{"formula": "Al₃Ga₅GeO₁₄", "sg": "No. 8", "xc": "r²SCAN", "enthalpy of formation [eV/atom]": -2.45}
{"formula": "Mg₂CuPd", "sg": "No. 123", "xc": "r²SCAN", "enthalpy of formation [eV/atom]": -0.39}
{"formula": "CuGaSTe", "sg": "I212121", "xc": "r²SCAN", "enthalpy of formation [eV/atom]": -0.47}
{"formula": "GaZn₂La₄", "sg": "No. 166", "xc": "GGA-PBEsol", "enthalpy of formation [eV/atom]": -0.25}
{"formula": "LaSrS₂F", "sg": "No. 129", "xc": "r²SCAN", "enthalpy of formation [eV/atom]": -2.94}
{"formula": "MnLaF₇", "sg": "No. 14", "xc": "r²SCAN+U", "enthalpy of formation [eV/atom]": -3.42}
{"formula": "Bi₂Se₂S", "sg": "No. 160", "xc": "rev-vdW-DF2", "enthalpy of formation [eV/atom]": -0.41}
{"formula": "Al₄Pd₅Ag", "sg": "No. 123", "xc": "DFT-LDA", "enthalpy of formation [eV/atom]": -0.80}